According to r²SCAN, InAl4 in P-3 has a unit-cell volume of 545.4 Å³ and a number of formula units Z of 6.

According to PET-OMat-S (machine-learned potential), SnSiO4 in P-421m has a unit-cell volume of 122.4 Å³, a number of atoms in the cell of 12 and a volume per atom of 10.20 Å³.

According to HSE, SrLaMgTaO6 in P21 has a unit-cell volume (20 atoms) of 253.8 Å³ and a volume per atom of 12.69 Å³.

At the GGA-PBEsol level, AgCu2 in P3112 shows a unit-cell volume of 118.6 Å³ and a number of formula units Z of 3.